compound  space group  system  functional  remark  result
Ca3Ru2Ga9  #71  -  DFT-r2SCAN  -  L* 77; CIELAB a* 2; CIELAB b* 0.00; C* value in CIELAB color space 2
La8O8Te3S  #123  -  DFT-HSE06  -  computed smallest valence-to-conduction band gap at the same k-point 2.977 eV
CrAgAu6  #123  -  r2SCAN with spin–orbit coupling  -  spin part of the magnetisation 0.38 T
CsRe(PO4)2  #147  -  DFT-r2SCAN  -  electron eff. mass (ab plane) 2.6 m_0
Mg3VAu12  #123  -  DFT-r2SCAN  -  ⟨q_Bader⟩(Mg) 1.65 e; ⟨q_Bader⟩(V) 1.21 e; ⟨q_Bader⟩(Au) -0.51 e
SrZrO3  Pnma  interstitial Zr  r2SCAN with HSE06 band edges  further charges may be stable  ε(4+/2+) − Ev 4.18 eV; Ec − ε(4+/2+) 1.13 eV; ε(2+/+) − Ev 4.47 eV; Ec − ε(2+/+) 0.84 eV; ε(+/0) − Ev 5.24 eV; Ec − ε(+/0) 0.08 eV
CrVO4-type indium orthophosphate  -  O-site vacancy, site 8f at 0 0.25 0.06  r2SCAN with HSE06 band edges  further charges may be stable  emission FWHM at 300 K for electron capture in charge state +1 0.86 eV
Sr2Pt4P3  #119  -  DFT-r2SCAN  -  plasma frequency 2.97 eV; rms electron group velocity at EF 3.33 ×10⁵ m/s; resistivity–mean free path product (ρλ) 22.2 ×10⁻¹⁶ Ω m²; minimum plasma frequency 1.70 eV; Drude plasma energy (maximum over directions) 3.43 eV; resistivity–mean free path product along the best axis 16.7 ×10⁻¹⁶ Ω m²
uranous-uranic oxide (U3O8)  #65  -  r2SCAN+U shifted to the HSE06 gap  -  na(589 nm) 2.19; index of refraction along b at a wavelength of 589 nm 2.39; refractive index n in the crystallographic c direction at λ = 589 nm 2.35
C2/m As2Te3(001) on P63/mmc MoTe2(0001)  -  -  r2SCAN+rVV10 with HSE06 band edges  -  Ev(As2Te3) - Ev(MoTe2) 0.343 eV; Ec(As2Te3) - Ec(MoTe2) -0.201 eV
ScPt9Al2  #123  -  DFT-r2SCAN  -  shortest Pt–Al distance 2.74 angstrom; minimum Pt–Pt interatomic distance 2.74 angstrom; shortest Sc–Pt distance 2.77 angstrom
LaAg2InO4  #164  -  DFT-r2SCAN  -  density ρ 6.435 g/cm³; average nearest-neighbor distance ⟨dNN⟩ 2.123 angstrom; a-axis lattice constant 3.567 angstrom; unit-cell parameter c 12.50 angstrom; average nearest-neighbor distance at the 6-coordinate La site 2.376 angstrom
Y6SeO12  R-3  electrons  HSE06 with spin–orbit coupling  -  600 K Seebeck coefficient when doped to 1e+18 carriers per cubic centimeter -585 uV/K; 600 K Seebeck coefficient when doped to 1e+19 carriers per cubic centimeter -388 uV/K; 600 K Seebeck coefficient when doped to 1e+20 carriers per cubic centimeter -200 uV/K; 600 K Seebeck coefficient when doped to 1e+21 carriers per cubic centimeter -67 uV/K
Mg2Ag3In  #65  neutral Ag-site vacancy (next to 6 Ag, 3 In and 5 Mg), 36-atom cell  DFT-r2SCAN  -  N(E) within ~0.4 eV of EF 0.234 states/eV per atom
CdS0.625Se0.375/MgSe on ZnTe(001)  -  -  HSE06 with spin–orbit coupling  -  Ec(MgSe) - Ec(CdS0.625Se0.375) 1.221 eV; Ev(CdS0.625Se0.375) - Ev(MgSe) 0.493 eV; computed band gap of CdS0.625Se0.375 1.674 eV; computed band gap of MgSe 3.387 eV
ordered In0.25Al0.75P0.25Sb0.75  #160  -3% uniaxial strain along [11-20], other dimensions held  DFT-HSE06  -  computed smallest valence-to-conduction band gap at the same k-point 0.980 eV; strain energy per atom 9.066 meV per atom; uniaxial normal stress (compression negative) -3.489 GPa
ordered In0.4Ga0.4Al0.2P  #44  -  DFT (LDA)  -  directional harmonic mean hole mass ⟨1/mh*⟩⁻¹ 0.385 m_0
Zr3Ni4Bi2Sb2  #121  -  DFT-HSE06  -  computed min. direct gap 1.29 eV; computed band gap with SOC 0.73 eV; computed lowest direct bandgap including spin-orbit interaction 1.12 eV
Ag2VO2(AsO4)  #2  holes in the valence band  HSE06 with spin–orbit coupling  The holes are so heavy that they may hop rather than move in bands, which the calculation assumes  300 K Seebeck coefficient when doped to 1e+18 carriers per cubic centimeter 735 uV/K; 300 K Seebeck coefficient when doped to 1e+19 carriers per cubic centimeter 537 uV/K; 300 K Seebeck coefficient when doped to 1e+20 carriers per cubic centimeter 339 uV/K; 300 K Seebeck coefficient when doped to 1e+21 carriers per cubic centimeter 147 uV/K
(112)-oriented CsAuSnS3 surface  #124  -  r2SCAN+rVV10  -  surface energy σ 0.46 J m-2
OsPt5  Cmmm  -  DFT-r2SCAN  -  lowest q = 0 optical phonon frequency ν_opt (minus sign if imaginary) 93.33 cm^-1
CoIr2Ga4  #166  -  DFT-r2SCAN  -  net magnetic moment μ 0.15 μB per atom
LaBiSnO6  #163  -  DFT-r2SCAN  -  highest polar LO phonon frequency 622 cm^-1
verneite (Na2Ca3Al2F14)  -  at 300 K  DFT-r2SCAN  -  cutoff frequency for 50% of the phonon heat transport 51 cm^-1; cutoff frequency for 90% of the phonon heat transport 264 cm^-1
KTaP2O6(P2O7)  #19  O-site vacancy, site 4a at 0.1 0.4 0.92  r2SCAN with HSE06 band edges  further charges may be stable  ε(2+/0) − Ev 2.42 eV; Ec − ε(2+/0) 3.01 eV
fluorite-type CoSi2  Fm-3m  -  DFT-r2SCAN  -  average formation energy E_f for a vacancy set 1.84 eV
Mg2CdOsO6  #146  -  DFT-r2SCAN  -  Os atomic magnetic moment μ(Os) 0.93 Bohr magnetons
Sn2BiNbO6  #146  +4.5% uniaxial strain along [11-20], other dimensions held  r2SCAN+rVV10  doubtful  average electron effective mass 1.73 m_0
Pt2NiGe  #69  -  r2SCAN with spin–orbit coupling  The undoped crystal's own electrons and holes change the coefficient by 10 μV/K or more up to 10²¹ per cm³ at 300 K, up to 10²¹ at 600 K and up to 10²¹ at 900 K, and the second set's often at heavier doping and lower temperature too. Those values, of which some even have their sign reversed, hang on the overlap, and on giving electrons and holes the same relaxation time. HSE06 gives these bands no gap  intrinsic c-axis conductivity normalised by the relaxation time τ at 300 K 46 ×10¹⁸ per Ω m s; intrinsic c-axis conductivity normalised by the relaxation time τ at 600 K 51 ×10¹⁸ per Ω m s; intrinsic c-axis conductivity normalised by the relaxation time τ at 900 K 59 ×10¹⁸ per Ω m s
Sr2Pd4Zn3Sn  #115  -  DFT-r2SCAN  -  Sr-4d N(EF) per eV per Sr atom 0.43; Pd-4d N(EF) per eV per Pd atom 0.17; Zn-3d N(EF) per eV per Zn atom 0.007; Sn-5s N(EF) per eV per Sn atom 0.051; Sn-5p N(EF) per eV per Sn atom 0.89
ordered InSbS1.5Se1.5  #160  -  DFT (LDA)  -  volume 23.5 Å³/atom
Ca6Au5Zn  #71  -  DFT-r2SCAN  -  plasma frequency 5.53 eV; rms electron group velocity at EF 6.38 ×10⁵ m/s; resistivity–mean free path product (ρλ) 11.5 ×10⁻¹⁶ Ω m²; minimum plasma frequency 5.13 eV; Drude plasma energy (maximum over directions) 5.84 eV; resistivity–mean free path product along the best axis 10.2 ×10⁻¹⁶ Ω m²